When the V_{O} defect in orthorhombic LaTaO4 (lanthanum tantalate) (space group #36) (4a position with (x, y, z) = (0, 0.09, 0.58)) is calculated with DFT-HSE06 (remark: further charges may be stable; The perfect crystal gains by a distortion that a defect or a carrier set off in the larger supercell, so it is probably unstable at 0 K, and these numbers are for the undistorted form), the emission width at 300 K (hole capture at charge +1) is 0.69 eV.

When a vanadium-on-zirconium substitution in tetragonal zirconia is calculated with DFT-HSE06, the emission width at 300 K (electron capture at charge 0) is 0.79 eV.

When the C_{O} defect in orthorhombic ZnSe2O5 (zinc diselenite) (space group #60) (4c site (0, 0.43, 0.25)) is calculated with r2SCAN with HSE06 band edges (remark: further charges may be stable), the emission width at 300 K (electron capture at charge -1) is 0.65 eV.

When the Li_{Cd} defect in orthorhombic magnesium cadmium telluride MgCdTe2 (space group #26) is calculated with r2SCAN+rVV10 with HSE06 band edges (remark: further charges may be stable), the emission width at 300 K (electron capture at charge 0) is 0.33 eV.

We ran r2SCAN with HSE06 band edges on N on O's site in Zr(PO4)F (space group C2/c) (site 8f at 0.16 0.01 0.41) and found that its emission width at 300 K (electron capture at charge 0) is 0.87 eV.

We ran r2SCAN+rVV10 with HSE06 band edges on the Mg_{Pr} defect in cubic sodium praseodymium telluride NaPrTe2 (space group #227) (remark: further charges may be stable) and found that its emission width at 300 K (electron capture at charge 0) is 0.40 eV.

We ran r2SCAN with HSE06 band edges on the S_{O} defect in rhombohedral LaO12Sb5 (space group #166) (Wyckoff site 18h, x = 0.13, y = 0.87, z = 0.72) (remark: further charges may be stable) and found that its emission width at 300 K (electron capture at charge +1) is 0.58 eV.

When the Y_{Al} defect in yttrium aluminium monoclinic (YAM) (site multiplicity 4, Wyckoff letter e, coordinates 0.35 0.68 0.89) is calculated with r2SCAN with HSE06 band edges, the emission width at 300 K (electron capture at charge +1) is 0.80 eV.

We ran r2SCAN with HSE06 band edges on the N_{O} defect in tetragonal Al7FO16Sr6 (space group #122) (site multiplicity 16, Wyckoff letter e, coordinates 0.04 0.2 0.73) and found that its emission width at 300 K (hole capture at charge -1) is 0.72 eV.

We ran r2SCAN+rVV10 with HSE06 band edges on Te on Al's site in GaAlTe3 (space group Cc) (remark: further charges may be stable) and found that its emission width at 300 K (electron capture at charge 0) is 0.28 eV.

We ran r2SCAN with HSE06 band edges on the Li_{Mg} defect in orthorhombic MgSiP2 (magnesium silicon phosphide) (space group #33) (remark: further charges may be stable) and found that its emission width at 300 K (electron capture at charge 0) is 0.32 eV.

When Li on Mg's site in Mg5ZnO6 (space group C2/m) (site 4g at 0 0.33 0) is calculated with r2SCAN with HSE06 band edges (remark: further charges may be stable), the emission width at 300 K (electron capture at charge 0) is 0.66 eV.

When the V_{Ag} defect in orthorhombic sodium silver oxide Na3AgO2 (space group #72) is calculated with r2SCAN with HSE06 band edges (remark: further charges may be stable), the emission width at 300 K (electron capture at charge 0) is 0.42 eV.

When the Cl_{O} defect in orthorhombic BaNaO9P3 (space group #19) (4a position with (x, y, z) = (0.01, 0.06, 0.93)) is calculated with r2SCAN with HSE06 band edges, the emission width at 300 K (hole capture at charge -1) is 0.84 eV.

We ran r2SCAN with HSE06 band edges on Al on Sn's site in Sr6SnO8 (space group Fm-3m) (remark: further charges may be stable) and found that its emission width at 300 K (electron capture at charge 0) is 0.68 eV.

We ran r2SCAN with HSE06 band edges on the P_{Ga} defect in cubic As7Ga8P (space group #216) (site multiplicity 16, Wyckoff letter e, coordinates 0.13 0.13 0.13) (remark: further charges may be stable) and found that its emission width at 300 K (hole capture at charge 0) is 0.22 eV.